When AgIn5 (space group I4/mcm, No. 140) is calculated with r²SCAN+D3(BJ), the cell volume V is 583.5 Å³ and the number of atoms in the cell is 24.

We ran r²SCAN+U on BaGe2VO6 (space group C2/c, No. 15) and found that its cell volume V (Z = 4) is 542.4 Å³.

When ZrN (space group P6_3/mmc, No. 194) is calculated with rSCAN, the cell volume V is 50.00 Å³ and the number of formula units Z is 2.

When TaW2Ti2 (space group I4/mmm, No. 139) is calculated with BEEF-vdW, the cell volume V (Z = 2) is 168.4 Å³ and the volume per atom is 16.84 Å³.

When TaNb5Si4 (space group P4/m, No. 83) is calculated with r2SCAN meta-GGA, the cell volume V is 158.2 Å³ and the number of formula units Z is 1.

When chalcopyrite ZnGeP2 (space group I-42d) is calculated with HSE06 hybrid DFT, the cell volume V (16 atoms) is 321.4 Å³.

We ran r2SCAN meta-GGA on Cd2Nb2O6F (space group Fd-3m) and found that its cell volume V (Z = 8) is 1149 Å³.

When InAl2P3 (space group Imm2, No. 44) is calculated with GFN1-xTB (tight binding), the cell volume V (12 atoms) is 275.7 Å³.